Simulation summary

LaAgTeS [R-3m], (10-17) surface, ending in S over Te by r²SCAN+rVV10 => E − E_VBM of occupied surface states 0.19 eV, directionally averaged tensile surface stress 0.4 N/m
(121) holmium orthoferrite surface [Pnma, No. 62], terminated by O over 2 O, O and O by r²SCAN+U (remark: 4f levels left out) => E − E_VBM of occupied surface states 0.54 eV, directionally averaged tensile surface stress 1.4 N/m